Simulation summary

alpha-SnS (#62) was studied in rVV10, where its volume of the unit cell (8 atoms) equals 207.2 Å³.